Calculated properties

RPA@r²SCAN predicts that GeMg2O6Si (C2/m, monoclinic) has a ΔE_mix vs. Cmcm MgSiO3 and Cmcm MgGeO3 of 9.270 meV/atom.